First-principles data

[HSE] Co4Al3Sn (P4/mmm): incompressibility = 193 GPa
[r2SCAN+rVV10] amorphous Hf70Sc30 oxynitride with 50% N (remark: a learned potential made the glass): high-frequency dielectric constant = 5.96, static dielectric constant ε0 = 24.7
[r²SCAN] orthorhombic tridymite (silicon dioxide) (C2221), (001) in-plane biaxial strain of +0.5%: min. optical phonon freq. at Γ (imag. as negative) = 50.67 cm^-1
[PBEsol+DMFT] CaNiCl4 (I4/mcm): maximum PM-phase persistent d-shell moment = 1.851 μB, largest instantaneous d-shell magnetic moment = 1.891 μB
[r²SCAN] rhombohedral lanthanum oxide fluoride: average QTAIM atomic volume of La = 18.4 Å³, average QTAIM atomic volume of O = 15.4 Å³, average QTAIM atomic volume of F = 14.1 Å³
[r2SCAN with HSE06 band edges] double perovskite Ca2NaIO6, sodium self-interstitial, in equilibrium with the host's decomposition products (remark: further charges may be stable): ΔHf (EF = E_VBM + Eg/2) = 1.85 eV
[HSE] orthorhombic InRb3As2 (Ibam): calculated direct band gap = 1.06 eV
[r2SCAN with HSE06 band edges] fergusonite lutetium orthoniobate (C2/c), interstitial hydrogen, at the chemical potential limit most favorable to the defect: energy of formation for net charge +1 with the electron chemical potential at the VBM = -1.69 eV, energy of formation for net charge 0 with the electron chemical potential at the VBM = 2.45 eV, energy of formation for net charge -1 with the electron chemical potential at the VBM = 6.22 eV
[r2SCAN+rVV10] monoclinic LiOH·H2O (C2/m), evaluated at temperature T = 300 K: Λ_median of heat-carrying phonons = 9.1 nm, median group velocity of heat-carrying phonons = 3.3 km/s
[r²SCAN] tetragonal InAu2 (I4/mmm): N(EF) with SOC = 0.31 per eV per atom
[r2SCAN+rVV10 with HSE06 band edges] hexagonal W3Te2Se4 (P-6m2), selenium on the tellurium site, at the chemical potential limit most favorable to the defect (remark: Its formation energy is below zero at every Fermi level, so either the crystal takes up this defect in bulk, or a competing phase that would limit it isn't listed): energy of formation for net charge +1 with the electron chemical potential at the VBM = 0.01 eV, energy of formation for net charge 0 with the electron chemical potential at the VBM = -0.24 eV
[r²SCAN] monoclinic cobalt phosphoselenide (P21/c): incompressibility = 139 GPa
[Eliashberg theory (on r2SCAN's linear response, with PBEsol's spin-orbit correction)] NbTe3 (Cmcm): linear specific heat coefficient γel (r2SCAN, incl. any SOC correction) = 5.96 mJ/(mol K²), anisotropic Eliashberg Tc (r2SCAN, with any spin-orbit correction) = 0.7 K, electron-phonon mass enhancement parameter λ at the r2SCAN level, after any spin-orbit coupling correction = 0.48, Tc from the isotropic Eliashberg equations using r2SCAN with any SOC correction applied = 0.6 K, clean-limit London penetration depth (r2SCAN, with any spin-orbit correction) = 85 nm, clean-limit coherence length (r2SCAN, with any SOC correction) = 654 nm
[r2SCAN+U+rVV10] monoclinic CrAuF7 (C2/c): calculated direct band gap = 0.13 eV
[r²SCAN] tetragonal Ir4Ti3Sc (P4/mmm): first-neighbor distance r(Ti–Ir) = 2.66 Å, first-neighbor distance r(Sc–Ir) = 2.79 Å
[r2SCAN+U] tetragonal MnNiTeO6 (P42nm): number of 5p electrons per tellurium atom in filled states = 1.2, tellurium 5p band centre (filled states only, valence band top at zero) = -6.21 eV, number of 2p electrons per oxygen atom in filled states = 5.0, oxygen 2p band centre (filled states only, valence band top at zero) = -3.34 eV
[rVV10] monoclinic USeO5 (P21/m), 2D slab, number of layers: 2: cleavage energy Ecl = 0.5 J m-2
[r2SCAN+rVV10 shifted to the HSE06 gap] Tl3Ac3US8 (R-3m): calculated onset energy in excess of the band gap Eg = 0.36 eV, E_onset (direct absorption, α = 10/μm) = 4.86 eV, direct absorption coefficient at 589 nm = 0.00 per μm, η_max of an ideal 0.5 μm thick solar cell (direct transitions only) = 4.8 %
[r2SCAN+rVV10] amorphous germanium-tellurium-sulfur (43 at.% Ge, 17 at.% Te and 40 at.% S) (remark: a learned potential made the glass): density d = 4.03 g/cm3
[r²SCAN] orthorhombic Nb2TiSi6 (C222): lightness (L*) = 76, colour parameter a* = -3, CIELAB yellow-blue coordinate b* = 1, chroma C* = 3
[r²SCAN] α-magnesium sulphate: frequency of the highest phonon mode = 1301 cm^-1, highest LO phonon frequency at Γ = 1301 cm^-1, DOS-weighted average phonon frequency ωav = 526 cm^-1, Debye temperature ΘD based on the mean phonon frequency ⟨ω⟩ = 1009 K, largest frequency gap in the phonon band structure = 284 cm^-1, zero-point energy (ZPE) = 97.8 meV/atom
[r²SCAN] SrMgAgGa2 (Imm2): R at λ = 450 nm = 56 %, R at λ = 550 nm = 60 %, R at λ = 633 nm = 49 %, R at λ = 650 nm = 49 %
[rVV10] TiPt2S3Se3 (Cm), -1.5% biaxial strain in the (001) plane: cell volume per atom = 21 A^3/atom
[HSE06 with spin–orbit coupling] rhombohedral Ca2AsI (R-3m), conduction electrons: maximum PF/τ at 300 K = 10 ×10¹⁰ W/(m K² s), maximum PF/τ at 600 K = 28 ×10¹⁰ W/(m K² s), maximum PF/τ at 900 K = 49 ×10¹⁰ W/(m K² s)